With DFT-PBEsol, we obtain for MgSn2O3 (Pmn2_1) a cell volume of 222.3 Å³ and a number of formula units Z of 2.
Calculations on SeS3 (Im-3m) with PET-OMat-S (machine-learned potential) yield a unit cell volume of 149.4 Å³ and a number of formula units Z of 2.
With SevenNet-l3i5 (machine-learned potential), we obtain for tungsten digermanide (I4/mmm) a volume of the conventional unit cell of 92.69 Å³ and a number of formula units Z of 2.
Calculations on Al2AsSb (P-4m2) with PET-MAD-S 1.6 (machine-learned potential) yield a volume of the conventional unit cell (4 atoms) of 104.6 Å³.
With r2SCAN+rVV10, we obtain for Tl4Sn2SiO11P2 (P2_1) a volume of the conventional unit cell of 717.2 Å³ and a number of formula units Z of 2.
With DFT-r2SCAN, we obtain for δ-Ni3Ta a volume of the unit cell (8 atoms) of 95.91 Å³.
Calculations on Bi2UO6 (Immm) with DFT-r2SCAN yield a volume of the unit cell of 245.5 Å³ and a number of formula units Z of 2.
With MACE-MPA-0 (machine-learned potential), we obtain for Al3BN4 (P-43m) a conventional cell volume of 75.61 Å³ and a number of atoms in the cell of 8.
With TM, we obtain for In3P2Sb (I-4m2) a unit cell volume of 338.3 Å³ and a number of atoms in the cell of 12.
Calculations on Mo2CsOBr5 (P4/mmm) with r2SCAN+U+rVV10 yield a volume of the conventional unit cell of 264.9 Å³, a number of atoms in the cell of 9 and a volume per atom of 29.43 Å³.
Calculations on TaZr2Se6 (R-3) with r2SCAN+rVV10+SOC yield a unit-cell volume (hexagonal axes) of 654.6 Å³ and a number of formula units Z of 3.
Calculations on diplatinum silicide (P-62m) with DFT-HSE06 yield a unit-cell volume of 129.6 Å³, a number of formula units Z of 3 and a volume per atom of 14.40 Å³.
With DFT-r2SCAN, we obtain for Sn2Ag4Se3STe2 (P1) a conventional cell volume of 349.3 Å³ and a number of atoms in the cell of 12.
Calculations on SnZrS4 (Imma) with optB88-vdW yield a unit cell volume of 578.2 Å³ and a number of formula units Z of 4.
With r2SCAN+D4, we obtain for VZrSi (P4/nmm) a unit cell volume of 97.26 Å³, a number of formula units Z of 2 and a volume per atom of 16.21 Å³.
Calculations on In3Er2La (P4/mmm) with DFT-PBEsol yield a cell volume V of 161.9 Å³ and a number of atoms in the cell of 6.
With DFT-r2SCAN, we obtain for ScSrF5 (C2/c) a cell volume of 343.0 Å³ and a number of atoms in the cell of 28.
With DFT-PBE, we obtain for ruthenium metal a unit-cell volume (2 atoms) of 27.52 Å³.
With DFT-r2SCAN, we obtain for Zr3Y3Sb5As (Cm) a volume of the conventional unit cell of 631.1 Å³, a number of atoms in the cell of 24 and a volume per atom of 26.29 Å³.
With DFT-r2SCAN, we obtain for Ga3In3AsN5 (Pm) a unit cell volume (Z = 2) of 373.6 Å³.
Calculations on Cu4TlS3 (P4/mmm) with DFT-PBEsol yield a unit-cell volume (Z = 1) of 134.0 Å³.
With PET-OMat-S (machine-learned potential), we obtain for rock-salt ytterbium(II) sulfide a volume of the conventional unit cell (8 atoms) of 157.3 Å³.
With DFT-PBE, we obtain for manganese ditelluride (Pa-3) a volume of the conventional unit cell (12 atoms) of 298.7 Å³ and a volume per atom of 24.89 Å³.
Calculations on Cd2Si2PSb2As (C2) with DFT-PBEsol yield a volume of the conventional unit cell of 412.6 Å³ and a number of formula units Z of 2.